[r2SCAN+rVV10] rhombohedral GeSb2Se4 (R-3m): nearest-neighbour Sb–Se distance = 2.78 Å, nearest-neighbour Ge–Se distance = 2.81 Å
[DFT-r2SCAN] orthorhombic Mn-Zn compound MnZn5 (Amm2): nearest-neighbour Mn–Zn distance = 2.67 Å, closest Zn–Zn contact distance = 2.67 Å